Mg1 Pd1 Te1 (F-43m)
functional: DFT (PBEsol)
unit cell volume (12 atoms): 253.0 Å³

Ga4AlP3As2 (R3m)
functional: DFT (PBEsol)
unit cell volume (hexagonal axes): 634.7 Å³
number of atoms in the cell: 30

Al1 Ga1 N4 Y2 (Cm)
functional: PET-OMAD-S (machine-learned potential)
unit cell volume (16 atoms): 229.8 Å³

Al2 La3 O9 Ti1 (P4/mmm)
functional: DFT (PBEsol)
cell volume V (15 atoms): 167.5 Å³

Cd1 Cl5 Ga1 (C2/c)
functional: r2SCAN+rVV10
unit cell volume: 763.8 Å³
number of atoms in the cell: 28

Mg1 Na2 Se2 (Ibam)
functional: r2SCAN+rVV10
volume of the unit cell (20 atoms): 498.2 Å³

Sb (Pm-3m)
functional: TPSS
unit-cell volume (1 atom): 29.64 Å³

WMoSi2C4 (P3m1)
functional: OFR2
unit cell volume: 92.13 Å³
number of atoms in the cell: 8
volume per atom: 11.52 Å³

B2 C1 Rh2 Th1 (I4/mmm)
functional: DFT (PBEsol)
unit cell volume (12 atoms): 149.7 Å³

Al1 O16 Sn5 Sr4 (Cm)
functional: r2SCAN meta-GGA
cell volume: 772.7 Å³
number of atoms in the cell: 52
volume per atom: 14.86 Å³

Au1 Hf3 Ru2 (P4/mmm)
functional: r2SCAN+rVV10
unit cell volume: 105.4 Å³
number of formula units Z: 1

Ba3 Ca2 O9 Sc1 (P-3m1)
functional: r2SCAN meta-GGA
unit-cell volume: 244.8 Å³
number of formula units Z: 1